Simulation summary

CrUO6 (#5) was studied in r2SCAN+U, where its unit-cell volume (32 atoms) equals 573.4 Å³. Within r2SCAN+rVV10, PbLa2Br2 (#166) is found to have a unit-cell volume (hexagonal axes, Z = 3) of 539.7 Å³. SrVO2 (#166) was studied in CHGNet 0.3.0 (machine-learned potential) (remark: not the ground state), where its unit-cell volume (hexagonal axes) equals 163.0 Å³, its number of atoms in the cell equals 12 and its volume per atom equals 13.58 Å³. Within DFT (PBEsol), Ca2Si2AsP2Br3 (#8) is found to have a unit-cell volume of 513.5 Å³ and a number of atoms in the cell of 20. BaAu2Bi4 (P42/mnm) was studied in r2SCAN+rVV10, where its unit-cell volume equals 411.9 Å³ and its number of atoms in the cell equals 14. Ti4NbN5 (#12) was studied in DFT (r2SCAN), where its unit-cell volume (Z = 2) equals 195.6 Å³. Within vdW-DF-cx, IrPd5Si3 (I-4m2) is found to have a unit-cell volume (18 atoms) of 273.0 Å³ and a volume per atom of 15.17 Å³. K2LaNbO4(O2) (#113) was studied in DFT (r2SCAN), where its unit-cell volume equals 325.0 Å³ and its number of formula units Z equals 2.